Simulation summary

With PBEsol+DMFT, we obtain for the MgRhZn(001) surface (I4/mmm, tetragonal) (6.8 Å film) an electronic heat capacity coefficient γ of 2.430 mJ/(mol K²). Calculations on FeBe3 (Pm-3m, cubic) with r2SCAN, harmonic yield a ratio of the lowest phonon gap's upper edge to its lower (1 if there is no gap) by r2SCAN of 1.39, a zero-point energy by r2SCAN of 81.8 meV per atom and a vibrational entropy at 298 K by r2SCAN of 50.0 J/(mol K). Calculations on Pd3Pt2Al (Cmmm, orthorhombic) with r²SCAN yield an energy above hull of 9 meV/atom, a cohesive energy of 5.02 eV/atom, a states at Fermi level of 0.72 per eV per atom, an unenhanced Sommerfeld coefficient of 10.20 mJ/(mol K²), a density of 13.87 g/cm³ and a formation energy with spin-orbit coupling of -0.466 eV/atom. Calculations on ZrRuOsAl (F-43m, cubic) with PBEsol+DMFT yield an electronic heat capacity coefficient γ of 8.732 mJ/(mol K²). Calculations on YAuSi3 (P2/m, monoclinic) with r²SCAN yield an energy above hull of 97 meV/atom, a cohesive energy of 4.77 eV/atom, a states at Fermi level of 0.25 per eV per atom, an unenhanced Sommerfeld coefficient of 3.00 mJ/(mol K²), a density of 6.58 g/cm³ and a formation energy with spin-orbit coupling of -0.476 eV/atom. Calculations on Cd2ZnSe3 (Imm2) with r2SCAN+rVV10 yield a vibrational entropy (50 K) of 43.8 J/(mol K), a vibrational entropy (100 K) of 102.0 J/(mol K), a vibrational entropy (200 K) of 188.4 J/(mol K), a vibrational entropy (298 K) of 244.2 J/(mol K), a vibrational entropy (600 K) of 346.8 J/(mol K) and a vibrational entropy (1000 K) of 422.4 J/(mol K). Calculations on Y4Zn3In (R-3m, rhombohedral) with r2SCAN, harmonic, at constant volume yield a harmonic heat capacity at 298 K by r2SCAN of 194.4 J/(mol K). Calculations on AgPd2S3 (P-3m1, trigonal) with r²SCAN yield a vibrational entropy (50 K) of 25.2 J/(mol K), a vibrational entropy (100 K) of 66.6 J/(mol K), a vibrational entropy (200 K) of 138.6 J/(mol K), a vibrational entropy (298 K) of 190.2 J/(mol K), a vibrational entropy (600 K) of 289.8 J/(mol K) and a vibrational entropy (1000 K) of 364.8 J/(mol K).